Calculated properties

## Y2Co2Ru in C2/c
r2SCAN results
unit cell volume: 374.8 Å³
number of formula units Z: 4

## Zn2SeO3Cl2 in P21/c, monoclinic
r²SCAN+rVV10 results
unit cell volume: 580.5 Å³
number of formula units Z: 4